NbCu2KSe4 in Ama2 | HSE06 hybrid DFT | calculated band gap: 2.21 eV